DFT results

Within r²SCAN, LaCuP2 (space group P4/nmm) is found to have a wavelength (dip in reflectance) of 520 nm and a reflectance (dip in reflectance) of 37 %.

Within r²SCAN, MoMn2GeN (space group P4/mmm) is found to have a plasma frequency of 4.18 eV, a rms Fermi velocity of 3.89 ×10⁵ m/s, a resistivity times mean free path of 11.8 ×10⁻¹⁶ Ω m², a lowest plasma frequency of 4.10 eV, a highest plasma frequency of 4.32 eV and a resistivity times mean free path along best axis of 11.2 ×10⁻¹⁶ Ω m².

Within r²SCAN, TaVPt2 (space group P4/mmm) is found to have a states at Fermi level with spin-orbit coupling of 0.67 per eV per atom and a cohesive energy with spin-orbit coupling of 6.28 eV/atom.

Ti3InO (space group Pm-3m) was studied in r²SCAN, where its density of states within about 0.4 eV of the Fermi level equals 0.789 states/eV per atom, its spin polarisation near the Fermi level equals 19.75 % and its largest spin moment on one atom equals 0.686 μB.

A neutral S vacancy defect (Vac_S) in TlPt2S3 (space group P-3m1) (S-rich chemical potentials) was studied in HSE, where its formation energy equals 2.6 eV.

LaMg2Al (space group Cmcm) was studied in r²SCAN, where its interband ε2 (3 eV) equals 7.8 and its interband ε2 (5 eV) equals 5.3.

Within r²SCAN, ZrRh4Zn2Sn (space group P4/mmm) is found to have a mean Bader charge (Zr) of 1.73 e, a mean Bader charge (Rh) of -0.79 e, a mean Bader charge (Zn) of 0.36 e and a mean Bader charge (Sn) of 0.73 e.

Y4MgGa3 (space group P4/mmm) was studied in r²SCAN, where its resistivity times mean free path along worst axis equals 21.5 ×10⁻¹⁶ Ω m².

Within r²SCAN, Ba2RhO4 (space group I4/mmm) is found to have an interband ε2 (3 eV) of 1.8 and an interband ε2 (5 eV) of 5.2.

BeBPSO8 (space group P2) was studied in r²SCAN, where its formation energy equals -2.2 eV per atom.

Within r2SCAN with HSE06 band edges, a Nd substitutional on Na (Nd_Na) in Rb2NaAl6F21 (space group C2) (remark: further charges may be stable; By its imaginary polar vibration the perfect crystal would distort at 0 K, and these numbers are for the undistorted form) is found to have an emission width at 300 K (hole capture at charge +1) of 0.77 eV.

Cu3Au(111) on W-terminated WC(0001) was studied in r2SCAN+rVV10, where its work of separation equals 3.84 J/m², its work of adhesion (at most twice the metal's surface energy) equals 3.26 J/m², its contact angle equals 0 degrees and its spacing equals 2.25 Å.

Within r2SCAN shifted to the HSE06 gap, hafnium pyrophosphate (HfP2O7) (space group Pnnm) is found to have a refractive index at long wavelengths of 1.58, an electronic permittivity of 2.49, a refractive index at 589 nm of 1.59, a birefringence at long wavelengths of 0.018, a birefringence at 589 nm of 0.019 and a Abbe number of 59.

Na2PuSnS4 (space group P2/m) was studied in r²SCAN, where its states at the Fermi level per eV per atom of its element (Pu 6d) equals 0.19, its states at the Fermi level per eV per atom of its element (Pu 5f) equals 0.42, its states at the Fermi level per eV per atom of its element (Sn 5s) equals 0.64, its states at the Fermi level per eV per atom of its element (Sn 5p) equals 0.021 and its states at the Fermi level per eV per atom of its element (S 3p) equals 0.25.

Ba2BiCoO5 (space group Cmc2_1) was studied in HSE, where its computed least direct gap equals 2.61 eV and its computed band gap with spin-orbit coupling equals 2.58 eV.

A (100) slab of Hf2NiP (space group P2_1/m) (outermost layer P, subsurface Hf) was studied in r²SCAN, where its outer atoms move out from slab middle (P) equals -0.07 Å.

Within HSE, Na2BaNpBr8 (space group P2/m) is found to have a computed least direct gap of 2.09 eV.

BaScBSe4 (space group P2_1/m) was studied in r²SCAN, where its energy above hull equals 85 meV/atom, its cohesive energy equals 4.61 eV/atom and its density equals 4.97 g/cm³.

Within r²SCAN, YSc2Rh3 (space group P4/mmm) is found to have a field gradient Vzz (Y) of -3.53 ×10²¹ V/m², a field gradient's asymmetry (Y) of 0.00, a field gradient Vzz (Sc) of -0.17 ×10²¹ V/m², a field gradient's asymmetry (Sc) of 0.00, a quadrupole coupling size (Sc) of 0.918 MHz and a highest NQR line (Sc) of 0.197 MHz.

Zr3V2Ge3 (space group P6_3/mcm) was studied in r²SCAN, where its largest spin moment within a sphere equals 1.50 μB, its mean spin splitting in the top 1 eV of filled states equals 0.043 eV, its mean spin splitting in the bottom 1 eV of empty states equals 0.037 eV, its largest spin polarisation of a current equals 0.0 % and its best other order less best altermagnet equals 43 meV per magnetic atom.

Within r2SCAN+U, Cs2PuO3 (space group Cmc2_1) is found to have a computed least direct gap of 1.88 eV and a computed band gap with spin-orbit coupling of 1.93 eV.

Within r2SCAN+rVV10, alpha-BeH2 (space group Ibam) is found to have a cohesive energy of 2.95 eV per atom.

Ca2Ni4SbAs3 (space group P-4m2) was studied in r²SCAN, where its plasma frequency equals 3.74 eV, its rms Fermi velocity equals 4.02 ×10⁵ m/s, its resistivity times mean free path equals 15.4 ×10⁻¹⁶ Ω m², its lowest plasma frequency equals 3.25 eV, its highest plasma frequency equals 3.96 eV and its resistivity times mean free path along best axis equals 13.6 ×10⁻¹⁶ Ω m².

SrCaPt2Ga (space group C2) was studied in r²SCAN, where its density equals 8.696 g/cm³, its mean distance to the nearest neighbour equals 2.784 Å, its mean distance from Ca to its 15 nearest neighbours equals 3.406 Å and its mean distance from Sr to its 15 nearest neighbours equals 3.405 Å.